{"compound": "SrPtPb", "space_group": "P-6m2", "method": "r²SCAN", "volume of the unit cell [Å³]": 81.82, "number of formula units Z": 1}
{"compound": "trigonal Al3Ga3As5Sb", "space_group": "P3m1", "method": "PET-OMat-S (machine-learned potential)", "volume of the unit cell [Å³]": 296.9, "number of formula units Z": 1}
{"compound": "trigonal BiSr4LiTe3", "space_group": "P-3m1", "method": "r2SCAN+rVV10", "volume of the unit cell (18 atoms) [Å³]": 622.1}
{"compound": "tetragonal Ga2Ni9Fe", "space_group": "P4/mmm", "method": "r²SCAN", "volume of the unit cell [Å³]": 132.1, "number of formula units Z": 1}
{"compound": "Zn3SeTe2", "space_group": "C2/m", "method": "r²SCAN", "volume of the unit cell [Å³]": 530.6, "number of formula units Z": 4}
{"compound": "hexagonal TlPdDy", "space_group": "P-62m", "method": "r²SCAN", "volume of the unit cell [Å³]": 197.3, "number of formula units Z": 3}
{"compound": "MnPt4Ni4", "space_group": "I4/mmm", "method": "r²SCAN", "volume of the unit cell [Å³]": 237.9, "number of atoms in the cell": 18}
{"compound": "chromatite (calcium chromate(VI))", "method": "HSE06+D3", "volume of the unit cell (Z = 4) [Å³]": 320.4}
{"compound": "tetragonal tantalum monoarsenide", "space_group": "I41md", "method": "PET-OMAD-S (machine-learned potential)", "volume of the unit cell [Å³]": 136.6, "number of atoms in the cell": 8, "volume per atom [Å³]": 17.07}
{"compound": "rhombohedral GeCr2VS6", "space_group": "R3", "method": "MACE-MPA-0 (machine-learned potential)", "volume of the unit cell (hexagonal axes, 30 atoms) [Å³]": 534.4}
{"compound": "triclinic RhNiFe8", "space_group": "P1", "method": "r²SCAN", "volume of the unit cell (10 atoms) [Å³]": 120.3}
{"compound": "trigonal Zr2CBi2", "space_group": "P-3m1", "method": "r²SCAN", "volume of the unit cell (5 atoms) [Å³]": 116.2}
{"compound": "monoclinic CSi7", "space_group": "Cm", "method": "r²SCAN", "volume of the unit cell (16 atoms) [Å³]": 277.4, "volume per atom [Å³]": 17.34}
{"compound": "tetragonal SnCu8Ca4GeAs6", "space_group": "I-42m", "method": "GGA-PBEsol", "volume of the unit cell [Å³]": 699.9, "number of formula units Z": 2}
{"compound": "rhombohedral ZnZr2N", "space_group": "R-3m", "method": "r²SCAN", "volume of the unit cell (hexagonal axes) [Å³]": 192.9, "number of formula units Z": 3, "volume per atom [Å³]": 16.08}
{"compound": "orthorhombic Ni2SrRaSi2", "space_group": "Pcca", "method": "r²SCAN", "volume of the unit cell [Å³]": 570.0, "number of atoms in the cell": 24}
{"compound": "tetragonal PbAgSeF", "space_group": "P4/nmm", "method": "r2SCAN+rVV10", "volume of the unit cell (Z = 2) [Å³]": 158.9}
{"compound": "monoclinic InScSi2O7", "space_group": "C2/m", "method": "GGA-PBEsol", "volume of the unit cell [Å³]": 518.7, "number of formula units Z": 4}
{"compound": "CuAgSn", "space_group": "P4/nmm", "method": "r2SCAN+rVV10", "volume of the unit cell (Z = 2) [Å³]": 115.9}
{"compound": "tetragonal CuPd12Mn3", "space_group": "P4/mmm", "method": "r²SCAN", "volume of the unit cell [Å³]": 235.0, "number of formula units Z": 1}
{"compound": "tetragonal ordered ScMg0.5Zn0.5", "space_group": "P4/mmm", "method": "r²SCAN", "volume of the unit cell (4 atoms) [Å³]": 83.70}
{"compound": "rhombohedral Be4Hg3S3Te4", "space_group": "R3m", "method": "r²SCAN", "volume of the unit cell (hexagonal axes, 42 atoms) [Å³]": 1008}
{"compound": "monoclinic Sn2BeZnCs4Te8", "space_group": "Cc", "method": "r²SCAN", "volume of the unit cell [Å³]": 2639, "number of formula units Z": 4}
{"compound": "orthorhombic ordered BaSe0.25Te0.75", "space_group": "Cmmm", "method": "AM05", "volume of the unit cell [Å³]": 654.8, "number of atoms in the cell": 16, "volume per atom [Å³]": 40.92}
{"compound": "orthorhombic ordered InSe0.5S0.5", "space_group": "Pmn21", "method": "GGA-PBEsol", "remark": "doubtful: it relaxed to a cell whose proportions differ from the given one's by over 8%", "volume of the unit cell (8 atoms) [Å³]": 194.8}
{"compound": "VSb3Te8", "space_group": "R-3m", "method": "vdW-DF2", "volume of the unit cell (hexagonal axes) [Å³]": 1313, "number of formula units Z": 3}
{"compound": "MoIr3", "space_group": "Pmmn", "method": "r²SCAN", "volume of the unit cell (8 atoms) [Å³]": 115.4, "volume per atom [Å³]": 14.42}
{"compound": "hexagonal ordered Hf0.5Zr0.5As", "space_group": "P63mc", "method": "r²SCAN", "volume of the unit cell (8 atoms) [Å³]": 161.0}
{"compound": "rhombohedral Ge3C", "space_group": "R3m", "method": "GFN1-xTB (tight binding)", "volume of the unit cell (hexagonal axes) [Å³]": 223.3, "number of formula units Z": 3, "volume per atom [Å³]": 18.61}
{"compound": "hexagonal Nb4CaO11", "space_group": "P6322", "method": "r²SCAN", "volume of the unit cell [Å³]": 413.4, "number of atoms in the cell": 32, "volume per atom [Å³]": 12.92}
{"compound": "monoclinic Al2AgS3I", "space_group": "Cm", "method": "r2SCAN+SOC", "volume of the unit cell [Å³]": 344.6, "number of formula units Z": 2}
{"compound": "rhombohedral LuGaO3", "space_group": "R3m", "method": "GGA-PBEsol", "volume of the unit cell (hexagonal axes, 15 atoms) [Å³]": 190.0}